First-principles data

hexagonal cuprous phosphide | r2SCAN | nearest neighbours (Cu–P) 2.34 Å
BaTh2NpN5 [Immm, orthorhombic] | r2SCAN | quadrupole coupling size (Th) 1404 MHz | highest NQR line (Th) 373 MHz
Pd8CuGe2 [Immm, orthorhombic] | r2SCAN | field gradient Vzz (Cu) 1.10 ×10²¹ V/m² | field gradient's asymmetry (Cu) 0.33 | quadrupole coupling size (Cu) 5.87 MHz | highest NQR line (Cu) 2.99 MHz | field gradient Vzz (Ge) 1.62 ×10²¹ V/m² | field gradient's asymmetry (Ge) 0.33
Ag3(NO3)2(N3) [Cmc21, orthorhombic], (100) face, O termination above NO | r2SCAN | surface energy 0.3 J/m2
In2AlN3 [Cmc21], holes | r²SCAN with spin–orbit coupling | Seebeck coefficient at 300 K (doping 1e+18 per cm³) 637 μV/K | Seebeck coefficient at 300 K (doping 1e+19 per cm³) 440 μV/K | Seebeck coefficient at 300 K (doping 1e+20 per cm³) 252 μV/K | Seebeck coefficient at 300 K (doping 1e+21 per cm³) 104 μV/K
CaHfSb2 [R-3m, rhombohedral] | r2SCAN | density of states within about 0.4 eV of the Fermi level 0.198 states/eV per atom
KNaLaBiO5 [P4/nmm, tetragonal] | r2SCAN | formation energy -2.0 eV/atom
ZrV4Mo5 [P4/mmm, tetragonal] | r2SCAN | absorption of a small sphere in water (400 to 700 nm) 11 μm²/μm³ | absorption of a small sphere in water (700 to 1350 nm) 3.6 μm²/μm³
NaCuCo2Cl6 [C2/c] | r²SCAN+U+rVV10 | energy above hull 71 meV/atom | density 2.97 g/cm³
BaIn2Te2 [R-3m, rhombohedral] | rev-vdW-DF2 | formation energy -0.8 eV/atom
TaRuPtCu [Pmmm, orthorhombic] | TM | volume 14 Å³/atom
La6CoIrIn2 [I4/mmm, tetragonal] | r2SCAN | unscreened plasma energy of free electrons 3.13 eV | least unscreened plasma energy over polarisations 2.73 eV | lowest plasmon 10.82 eV | plasmonic quality −ε1/ε2 at 633 nm 0.09 | sunlight absorbed by an opaque piece 42 % | daylight through a 10 nm film 27 %
wurtzite cadmium selenide, 300 K | r²SCAN+rVV10 | frequency below which heat is carried (50%) 31 cm-1 | frequency below which heat is carried (90%) 80 cm-1
La5Bi4Se [Immm, orthorhombic] | r²SCAN+rVV10 | colour CIELAB (L*) 67 | colour CIELAB (a*) 0.00 | colour CIELAB (b*) -1 | colour CIELAB (C*) 1
R-phase BFO | r²SCAN+U | magnetic moment 0.0 μB/atom [measured: BiFeO3 (perovskite): saturation moment per atom 0.01 μB (in a saturating field, 5 K, weak ferromagnetism of canted antiferromagnet, epitaxial film, SQUID magnetometry)]
Ca6CuZn5 [Cmmm, orthorhombic] | r2SCAN | mean Bader basin volume (Ca) 15.3 Å³ | mean Bader basin volume (Cu) 31.9 Å³ | mean Bader basin volume (Zn) 32.8 Å³
Dy2O3 [Ia-3], P on O's site | HSE06 (remark: further charges may be stable; 4f levels left out) | transition level above valence band (+3/+1) 2.42 eV | transition level below conduction band (+3/+1) 3.06 eV | transition level above valence band (+1/-1) 3.46 eV | transition level below conduction band (+1/-1) 2.03 eV
FeCo3Ir4 [I4/mmm, tetragonal] | r2SCAN | interband ε2 (0.5 eV) 113 | interband ε2 (0.75 eV) 88 | interband ε2 (1 eV) 64 | interband ε2 (1.25 eV) 60 | interband ε2 (1.5 eV) 57 | interband ε2 (2 eV) 39
Al4PAs2Sb [R3m] | PET-OMAD-S (machine-learned potential) | shear modulus (Hill average) 33.27 GPa | Young's modulus (Hill average) 85.32 GPa | elastic constant C11 112.9 GPa | elastic constant C12 43.26 GPa | elastic constant C13 36.48 GPa | elastic constant C33 129.9 GPa
Cs4K2BiAs [P-6m2, hexagonal] | r²SCAN+rVV10 | field gradient Vzz (Bi) 6.99 ×10²¹ V/m² | field gradient's asymmetry (Bi) 0.00 | quadrupole coupling size (Bi) 71.4 MHz | highest NQR line (Bi) 11.9 MHz | field gradient Vzz (As) -1.61 ×10²¹ V/m² | field gradient's asymmetry (As) 0.00
Ag2ZnSn [P4/mmm, tetragonal] | r2SCAN | nearest neighbours (Ag–Zn) 2.75 Å | nearest neighbours (Sn–Sn) 2.98 Å
amorphous Nb0.2857O0.7143, holes trapped by the film itself, arithmetic mean over sites | HSE06 (remark: this method missed its lab check; a learned potential made the glass; only 2 of 6 sites gave a value) | vertical level above valence band (charge +1 to +2) -0.37 eV | vertical level below conduction band (charge +1 to +2) 4.65 eV
In5SnSb3Te [C2221, orthorhombic], temperature: 300 | r²SCAN+rVV10 | lattice thermal conductivity along c at 300 K by the Boltzmann equation in r2SCAN 5.59 W/(m K)
Ag6Ge2O7 [P21, monoclinic] | r2SCAN | mean Bader basin volume (Ag) 18.6 Å³ | mean Bader basin volume (Ge) 7.7 Å³ | mean Bader basin volume (O) 13.0 Å³